{"formula": "ILiNa4O6", "sg": "C2/m", "xc": "r2SCAN", "net moment [μB/formula unit]": 0.00}
{"formula": "HoPt6Zr", "sg": "Fm-3m", "xc": "r2SCAN", "remark": "4f moments left out", "net moment [μB/formula unit]": 0.00}
{"formula": "Cl5CrTl3", "sg": "Cmcm", "xc": "r2SCAN+U+rVV10", "net moment [μB/formula unit]": 0.00}
{"formula": "F4GeNi", "sg": "Pmn21", "xc": "PBEsol", "remark": "other calculations of this phase find no net moment", "net moment [μB/formula unit]": 2.00}
{"formula": "As7In8P", "sg": "F-43m", "xc": "HSE06", "net moment [μB/formula unit]": 0.00}
{"formula": "HfLaO6Ta", "sg": "P212121", "xc": "HSE06", "net moment [μB/formula unit]": 0.00}
{"formula": "Mg3S2Se", "sg": "Cc", "xc": "r2SCAN", "net moment [μB/formula unit]": 0.00}
{"formula": "Li4Mg2Nb2S9Zn", "sg": "C2/m", "xc": "r2SCAN", "net moment [μB/formula unit]": 0.00}
{"formula": "F7Li4V", "sg": "F-43m", "xc": "r2SCAN+U", "remark": "the magnetic order is undecided", "net moment [μB/formula unit]": 2.00}
{"formula": "BaCu2W", "sg": "P-3", "xc": "r2SCAN", "net moment [μB/formula unit]": 0.00}
{"formula": "Mn2O8Sn3", "sg": "C2/m", "xc": "HSE06", "remark": "other calculations of this phase find no net moment", "net moment [μB/formula unit]": 10.00}
{"formula": "Ge4Ir9Lu4", "sg": "I4/mmm", "xc": "PBE", "net moment [μB/formula unit]": 0.00}
{"formula": "Nd3InN", "sg": "Pm-3m", "xc": "LDA+U", "remark": "other calculations of this phase find no net moment", "net moment [μB/formula unit]": 9.43}
{"formula": "AlO4P", "sg": "P-6m2", "xc": "r2SCAN", "net moment [μB/formula unit]": 0.00}
{"formula": "Co4Fe", "sg": "I4/m", "xc": "r2SCAN", "net moment [μB/formula unit]": 10.03}
{"formula": "GeNi3Ta2", "sg": "P63/mmc", "xc": "r2SCAN", "net moment [μB/formula unit]": 3.0}
{"formula": "y-O7Si2Y2", "xc": "r2SCAN", "net moment [μB/formula unit]": 0.00}
{"formula": "SrLaO2(O2)", "sg": "Cm", "xc": "r2SCAN", "remark": "the magnetic order is undecided", "net moment [μB/formula unit]": 1.00}
{"formula": "AuCs2H", "sg": "P4/mmm", "xc": "r2SCAN", "net moment [μB/formula unit]": 0.00}
{"formula": "As2Pd7Sb", "sg": "I4/mmm", "xc": "r2SCAN", "net moment [μB/formula unit]": 0.00}
{"formula": "As10Cs3Ga13", "sg": "Pm-3", "xc": "r2SCAN+rVV10", "net moment [μB/formula unit]": 0.00}
{"formula": "AlMoNiRu", "sg": "F-43m", "xc": "HSE06", "remark": "another spin order may be lower", "net moment [μB/formula unit]": 2.99}
{"formula": "Be3CuTi2", "sg": "R-3m", "xc": "r2SCAN", "net moment [μB/formula unit]": 2.36}
{"formula": "Co5Pd", "sg": "P-6m2", "xc": "LDA (VWN)", "remark": "another spin order may be lower", "net moment [μB/formula unit]": 8.54}
{"formula": "C4N6Ni", "sg": "P42/mnm", "xc": "r2SCAN", "net moment [μB/formula unit]": 2.00}
{"formula": "NaLiB2O4", "sg": "I-4", "xc": "r2SCAN+rVV10", "net moment [μB/formula unit]": 0.00}
{"formula": "AlO6SbSr2", "sg": "I4/mmm", "xc": "r2SCAN", "net moment [μB/formula unit]": 0.00}
{"formula": "Cl6Fr2RbYb", "sg": "Fm-3m", "xc": "r2SCAN+rVV10", "net moment [μB/formula unit]": 1.0}
{"formula": "Ba3NiSb2O9", "sg": "P63mc", "xc": "r2SCAN", "remark": "in its own antiferromagnetic order", "net moment [μB/formula unit]": 0.00}
{"formula": "As2Se7Si", "sg": "P-1", "xc": "r2SCAN+rVV10", "net moment [μB/formula unit]": 0.00}
{"formula": "CrFeLi2O4", "sg": "C2/m", "xc": "r2SCAN+U", "net moment [μB/formula unit]": 2.0}
{"formula": "hexagonal Mn5Si3", "xc": "PBE", "remark": "in its own antiferromagnetic order", "net moment [μB/formula unit]": 0.00}